Calculated properties

Within r2SCAN+U, rhombohedral Bi2NiGeO6 (R3, no. 146) is found to have an electron density of states mass of 0.89 m_e, an effective density of conduction states at 300 K of 2.1e+19 per cm³, a distance to the next conduction band of its spin of 0.20 eV, a hole mass of 3.7 m_e, a hole density of states mass of 8.8 m_e and an effective density of valence states at 300 K of 6.5e+20 per cm³.

Within r2SCAN with spin–orbit coupling, conduction electrons in orthorhombic Rb2CdO2 (Pbcn, no. 60) is found to have a Seebeck coefficient at 300 K (doping 1e+18 per cm³) of -370 μV/K, a Seebeck coefficient at 300 K (doping 1e+19 per cm³) of -183 μV/K and a Seebeck coefficient at 300 K (doping 1e+20 per cm³) of -54 μV/K.